Calculated properties

Compound & Space group & Case & Functional & Remark & Result \\
\hline
Al2K3H9 & P63/mmc & - & r²SCAN & - & energy above hull 0.0 meV/atom; cohesive energy 2.50 eV/atom; density 1.52 g/cm³ \\
Rh9La2B6 & P6/mmm & - & r²SCAN & - & interband ε2 (0.5 eV) 44; interband ε2 (0.75 eV) 26; interband ε2 (1 eV) 20; interband ε2 (1.25 eV) 18; interband ε2 (1.5 eV) 19; interband ε2 (2 eV) 17 \\
Sn2BeMgP4 & I-4 & - & HSE06+SOC & - & undoped Seebeck coefficient (a, 900 K) -264 μV/K; undoped Seebeck coefficient (c, 900 K) 366 μV/K \\
InCu2Zr2 & P4/mbm & - & r²SCAN & - & field gradient Vzz (Zr) 6.75 ×10²¹ V/m²; field gradient's asymmetry (Zr) 0.83; quadrupole coupling size (Zr) 28.7 MHz; highest NQR line (Zr) 7.81 MHz; field gradient Vzz (Cu) -2.25 ×10²¹ V/m²; field gradient's asymmetry (Cu) 0.94 \\
hafnium silicate (HfSiO4) & I41/amd & vacancy on the Hf sublattice paired with P on the Si site & HSE06 & the host may rearrange around P_Si–v_Hf(+2); P_Si–v_Hf can rearrange into a lower defect; shallow levels aren't counted & highest stable charge 2 e \\
PdPt4FeP & P4/mmm & neutral Pt-on-Pd antisite, periodic cell with 28 atoms & GGA-PBEsol & not the ground state & density of states within about 0.4 eV of the Fermi level 0.622 states/eV per atom; spin polarisation near the Fermi level -51.62 %; net spin moment of the cell 17.93 μB; largest spin moment on one atom 3.375 μB \\
Pd5BiAs & P4/mmm & - & r²SCAN & - & formation energy -0.33 eV/atom \\
TiGeSe4 & Cmc21 & - & r2SCAN+rVV10 and r2SCAN & - & largest shear thickness coupling k2 1.5 %; largest clamped film e31f 0.15 C/m²; largest harvesting figure 0.26 GPa \\
V2LuLaO8 & I-4m2 & - & r²SCAN & - & lattice constant a 7.251 Å; lattice constant c 6.389 Å; density 5.376 g/cm³; mean distance to the nearest neighbour 1.823 Å; shortest distance from La to its first shell of neighbours 2.393 Å; longest distance from La to its first shell of neighbours 2.541 Å \\
Ba2LaPt & P4/nmm & - & r²SCAN & - & magnetisation 0.007 T; spin polarisation at Fermi level 15 % \\
Ga2LuN3 & Imm2 & in the unit cell of LuAl2N3 & HSE06 & without LO-TO splitting & highest zone-center phonon frequency 717 cm-1 \\
InAgGeTe4 & I-4 & vacancy on the In sublattice, growth conditions giving the lowest defect formation energy & r2SCAN+rVV10 with HSE06 band edges & further charges may be stable & formation energy with Fermi level at valence band top (charge 0) 1.68 eV; formation energy with Fermi level at valence band top (charge -1) 1.71 eV; formation energy with Fermi level at valence band top (charge -2) 2.65 eV; formation energy with Fermi level at valence band top (charge -3) 3.71 eV \\
YAg2Zn4 & I4/mmm & - & r²SCAN & - & nearest neighbours (Zn–Zn) 2.52 Å; nearest neighbours (Ag–Ag) 2.68 Å; nearest neighbours (Y–Zn) 2.95 Å \\
Mg6ScLa5 & Cmmm & - & r²SCAN & - & net magnetic moment 0.01 μB/atom \\
Bi2CaO5 & Cmcm & - & r²SCAN & - & plasma frequency 2.96 eV; rms Fermi velocity 4.68 ×10⁵ m/s; resistivity times mean free path 28.4 ×10⁻¹⁶ Ω m²; lowest plasma frequency 0.69 eV; highest plasma frequency 4.56 eV; resistivity times mean free path along best axis 13.3 ×10⁻¹⁶ Ω m² \\
Sc8C2N3 & C2/m & - & r²SCAN & - & mean Bader basin volume (Sc) 11.9 Å³; mean Bader basin volume (C) 17.9 Å³; mean Bader basin volume (N) 15.2 Å³ \\
ZnIrNi & C2/m & - & r²SCAN & - & resistivity times mean free path along worst axis 15.5 ×10⁻¹⁶ Ω m² \\
LaPd6Cu6 & C2/m & neutral Pd vacancy (site 2 of 3), 26-atom cell, from the pure elements & GGA-PBEsol & - & formation energy 1.55 eV \\
InSbS4 & Imma & - & HSE06 & - & calculated least direct gap 0.97 eV; calculated band gap with spin-orbit coupling 0.89 eV; calculated least direct gap with spin-orbit coupling 0.98 eV \\
Al6Ge5 & R-3c & Ge vacancy, site 18e at 0.35 0 0.25 & r2SCAN with HSE06 band edges & - & transition level above valence band (0/-1) 0.37 eV; transition level below conduction band (0/-1) 0.46 eV; transition level above valence band (-1/-2) 0.49 eV; transition level below conduction band (-1/-2) 0.33 eV; transition level above valence band (-2/-3) 0.65 eV; transition level below conduction band (-2/-3) 0.18 eV \\
Ba2Au4Ge3Sb & P-4m2 & - & r²SCAN & - & states at the Fermi level per eV per atom of its element (Ba 5d) 0.44; states at the Fermi level per eV per atom of its element (Au 5d) 0.14; states at the Fermi level per eV per atom of its element (Ge 4s) 0.048; states at the Fermi level per eV per atom of its element (Ge 4p) 0.66; states at the Fermi level per eV per atom of its element (Sb 5s) 0.098; states at the Fermi level per eV per atom of its element (Sb 5p) 0.39 \\
CrTi3P6O24 & R3 & - & r²SCAN & - & energy above hull 63 meV/atom; cohesive energy 5.63 eV/atom; density 2.87 g/cm³ \\
C4H4N8O2 & P21/c & - & r2SCAN+rVV10 & - & mean electron effective mass 6.30 m_e \\
PtPd2Mg8 & C2/m & - & r²SCAN & - & mean Bader basin volume (Mg) 7.2 Å³; mean Bader basin volume (Pd) 46.8 Å³; mean Bader basin volume (Pt) 52.0 Å³ \\
SnHf5Ge2 & I4/mcm & - & r²SCAN & - & unscreened plasma energy of free electrons 2.66 eV; least unscreened plasma energy over polarisations 2.10 eV; lowest plasmon 18.00 eV; sunlight absorbed by an opaque piece 49 %; daylight through a 10 nm film 29 %; width of hyperbolic range 0.00 eV \\
GaCu2Ba & R-3m & - & r²SCAN & - & quadrupole coupling size (Cu) 34.2 MHz; highest NQR line (Cu) 17.1 MHz; field gradient Vzz (Ga) 8.15 ×10²¹ V/m²; field gradient's asymmetry (Ga) 0.00; quadrupole coupling size (Ga) 33.7 MHz; highest NQR line (Ga) 16.8 MHz \\
NaRbO & P4/nmm & temp. 300 K & r²SCAN & - & median free path (heat carriers) 2.5 nm; median speed (heat carriers) 2.1 km/s; median lifetime (heat carriers) 1.4 ps \\
Cr3Ge & Pm-3n & -3% (001) biaxial strain & r²SCAN & without LO-TO splitting & highest zone-center phonon frequency 375 cm-1 \\
FeNiSe4 & P21/c & temp. 300 K & r²SCAN & - & cubic forces at classical thermal displacements percent of harmonic 13; four phonon percent of heat carrying phonons scattering 7; tunnelling percent of conductivity 2 \\
BiCa2Ba2AsO & I4mm & - & r2SCAN+rVV10 & - & nearest neighbours (Ca–O) 2.40 Å; nearest neighbours (Ba–O) 2.70 Å; nearest neighbours (Ca–As) 3.17 Å; nearest neighbours (Ca–Bi) 3.34 Å \\
Au4InSn12 & Im-3 & - & r²SCAN & - & volume 26.4 Å³/atom \\
Ba2CdZrO5 & Ima2 & - & r²SCAN & - & formation energy -2.86 eV/atom \\